DFT results

- crystalline HfVN2 on amorphous ZrO2 with 4.5 O/nm² between them: r2SCAN (remark: a learned potential made the glass; this method failed its lab check) EWF 4.488 eV
- amorphous SiO₂ covered by Mg₃Be: r2SCAN (remark: a learned potential made the glass) EWF 3.341 eV, vacuum WF of the gate electrode with the dielectric removed 3.510 eV
- amorphous ZrO₂ covered by crystalline Hf₃TiN₄: r2SCAN (remark: a learned potential made the glass; this method failed its lab check) EWF 3.491 eV
- largely disordered CdTc on amorphous HfSiO4 with 2 O/nm² between them: r2SCAN (remark: a learned potential made the glass; this method failed its lab check) EWF 4.759 eV